First-principles data

Rb2SrCl4 in C2, Cl vacancy by the study of a defect in DD-RSH-CAM (on r²SCAN's structures) -> anion vacancy's donor level below the conduction-band bottom, by DD-RSH-CAM 1.70 eV, defect's acceptor level by DD-RSH-CAM, above the valence-band top 7.56 eV, defect's deepest level by DD-RSH-CAM, from the nearer band edge 1.70 eV
KEu2TaO5 in #71, U: 5, valence: 2 by r²SCAN+U, with Eu²⁺ and U = 5 eV -> band gap with the 4f electrons by r2SCAN+U 1.60 eV
LiSbS2 in #227 by r²SCAN+rVV10 -> formation energy -0.74 eV/atom
C in Al10Ga26N36 by VASP (PBE+U) -> level above the valence edge 1.075 eV, DLTS peak temperature 498 K, luminescence energy 2.36 eV, radiative electron capture coefficient 0.408 10⁻¹³ cm³/s
Co2NiGa in I4/mmm by r2SCAN meta-GGA -> density 8.93 g/cm³, energy above competing phases 93 meV/atom, states at Fermi level 0.73 per eV per atom
U5Si3O in P63/mcm by r2SCAN meta-GGA -> volume 20.1 Å³/atom
TlInBr2 in Pmma by optB86b-vdW -> volume 32.6 Å³/atom
InGaAlN3 in P3m1, -2.4% biaxial strain in the (0001) plane by DFT (PBE) -> volume 12.4 Å³/atom